Simulation summary

compound  space group  case  theory  remark  result
monoclinic C12H15NO  P2_1  -  r2SCAN+rVV10  -  abs(CQ) for N 3.94 MHz; highest zero-field quadrupole resonance frequency of the N nuclei 3.01 MHz
rhombohedral O3Te  R-3c  Mo-on-Te substitution (Mo_Te)  r2SCAN with HSE06 band edges  -  number of singly occupied orbitals in the +3 charge state 1; number of singly occupied orbitals in the +2 charge state 0.00; number of singly occupied orbitals in the 0 charge state 0.00
monoclinic Cs2I4Pb  C2/m  -  r2SCAN with spin–orbit coupling  -  SOC-induced valence-band spin splitting 0.00 meV; valence-band spin-splitting strength αv 0.00 eV Å; conduction band spin-splitting energy 0.00 meV; spin-splitting coefficient αCB 0.00 eV Å
amorphous Y66Zr18Si9Hf7 oxide  -  -  r2SCAN+rVV10  a learned potential made the glass; this method failed its lab check; its conductivities tend to be low  diffuson thermal conductivity (Allen-Feldman) at 300 K 0.865 W/(m K); Dth at 300 K 0.371 mm²/s
Li2O  Fm-3m  -  G0W0 with the Bethe-Salpeter equation (from r2SCAN)  -  lowest zero-momentum exciton energy EX (G0W0/BSE) 7.71 eV; calculated exciton binding energy included in the optical gap 1.01 eV
monoclinic I6LiU  C2  -  r2SCAN+rVV10  -  U spin moment magnitude (with SOC) 1.30 μ_B
tetragonal Al5AsN2P2  I-4m2  at 6 GPa  LDA  -  lowest ω_opt(Γ) (< 0 if imaginary) 63.19 cm⁻¹; direction-averaged optical dielectric constant 8.034; long-wavelength refractive index n∞ averaged over polarisation directions 2.834; signed birefringence (nε − nω) 0.090
Al2O  I41/amd  -  r2SCAN  -  formation energy -1.21 eV/atom
monoclinic Ag2Te3Ti  P2_1/m  -  r2SCAN+rVV10  -  per-atom electron population of the occupied Te(5p) states 4.5; centre of gravity of the occupied Te 5p states with respect to the top of the valence band -2.86 eV
trigonal Br6KPuSr  P-31c  -  r2SCAN+U  -  zz component of the K electric-field-gradient tensor in its principal axis system 0.165 ×10²¹ V/m²; EFG asymmetry parameter η at the K site 0.42; abs(CQ) for K 0.241 MHz; highest zero-field quadrupole resonance frequency of the K nuclei 0.124 MHz; zz component of the Sr electric-field-gradient tensor in its principal axis system 1.59 ×10²¹ V/m²; EFG asymmetry parameter η at the Sr site 0.09
tetragonal InNi5Sb  P4/mmm  -  r2SCAN  -  width of the photon-energy range with hyperbolic dispersion 0.00 eV; average interband dielectric loss factor ε″ over the 800–2500 nm band 70
monoclinic LaMnO6RuSr  Pc  -  r2SCAN  -  paramagnetic Curie–Weiss temperature -470 K
HfCo2Zn  Fm-3m  -  r2SCAN with spin–orbit coupling  -  mL(Co) with spins along the c direction 0.061 μ_B; mL(Co) with spins along the a direction 0.046 μ_B
cubic In2S4Zn  -  In on the Zn site (In_Zn)  HSE06  -  (0/+) level relative to the valence band maximum 2.35 eV; (0/+) level's depth below the conduction band minimum 0.01 eV
rhombohedral Ce3NpRb4Te8  R-3m  -  r2SCAN+rVV10  -  Ce spin moment magnitude (with SOC) 1.04 μ_B; Np spin moment magnitude (with SOC) 3.69 μ_B; total spin magnetization with SOC 6.86 μB per formula unit
Sc6AuC4  Cmcm  -  r2SCAN  -  Bader partial charge averaged over Sc sites 1.69 e; Bader partial charge averaged over Au sites -1.56 e; Bader partial charge averaged over C sites -2.15 e
ZrB2(10-11)/ZnSe2(110)  -  -  r2SCAN+rVV10  -  closest atomic contact across the interface 2.01 Å; interface dipole -0.84 eV
monoclinic CH5ClNO3PZn  P2_1/c  -  r2SCAN+rVV10  -  hole effective mass along a 3.8 m₀; hole effective mass mh* normal to the (001) plane 33 m₀
hexagonal HfS2  P6_3/mmc  Ce-on-Hf substitution (Ce_Hf)  HSE06  -  (-/0) level relative to the valence band maximum 1.49 eV; (-/0) level's depth below the conduction band minimum 0.39 eV
hexagonal AsSc2Te  P6_3/mmc  -  r2SCAN  -  average interband dielectric loss factor ε″ over the 800–2500 nm band 7.0
Ge in place of Ga at the interface of TiN(111) on GaN(10-10)  -  3.03×10¹⁴ per cm²  HSE06  a nearly equal site gives another shift; a lone dopant may differ; an idealized interface; the same calculation in r2SCAN failed its lab check on Si and Ge  change in electron barrier height upon doping -0.30 eV
hexagonal AlB6Nb2  P6/mmm  -  r2SCAN  -  abs(CQ) for Al 2.85 MHz; highest zero-field quadrupole resonance frequency of the Al nuclei 0.856 MHz; zz component of the B electric-field-gradient tensor in its principal axis system 0.42 ×10²¹ V/m²; EFG asymmetry parameter η at the B site 0.76; abs(CQ) for B 0.415 MHz; highest zero-field quadrupole resonance frequency of the B nuclei 0.227 MHz
Ru-1212 (Cu2GdO8RuSr2)  P4/mbm  -  r2SCAN+U  -  mean Bader basin volume V_Bader of Sr 16.1 Å^3; mean Bader basin volume V_Bader of Gd 13.5 Å^3; mean Bader basin volume V_Bader of Cu 9.3 Å^3; mean Bader basin volume V_Bader of Ru 9.8 Å^3; mean Bader basin volume V_Bader of O 12.0 Å^3
BaCl2(100)/Ga2AsP(100) [zincblende (110)]  -  -  r2SCAN+rVV10  -  ideal work of separation 0.41 J/m2; closest atomic contact across the interface 2.34 Å; interface dipole -0.85 eV